## Sr2NCl [R-3m]
LDA results
bulk modulus: 61 GPa

## cubic CsF₄Na₃ [Pm-3m]
PBE results
bulk modulus: 31 GPa

## tetragonal N₄Ti₄Zr [I4/m]
r2SCAN results
bulk modulus: 243 GPa

## trigonal Cd₂Sb₂Sr [P-3m1]
PET-OMAD-S (machine-learned potential) results
bulk modulus: 41 GPa

## orthorhombic AlIn₂Sb₃ [Imm2]
PBEsol results
bulk modulus: 46 GPa

## orthorhombic CoNiSn₂ [Pnnm]
PET-OMat-S (machine-learned potential) results
bulk modulus: 112 GPa

## orthorhombic MgSSeZn [Pmm2], under biaxial strain of +2.4% in the (010) plane
PBEsol results
bulk modulus: 54 GPa

## tetragonal Al₂InP₂Sb [I-4m2]
PBEsol results
bulk modulus: 67 GPa

## hexagonal GeSi [P-6m2]
PET-OMAD-S (machine-learned potential) results
bulk modulus: 75 GPa

## cubic chromium [Im-3m]
PBEsol results
bulk modulus: 285 GPa
experiment: bulk modulus = 160.2 GPa

## tetragonal BInN₂ [P-4m2], under biaxial strain of +0.5% in the (110) plane
PBEsol results
bulk modulus: 215 GPa

## PbCdTeO6 [P42nm]
r2SCAN+rVV10 results
bulk modulus: 145 GPa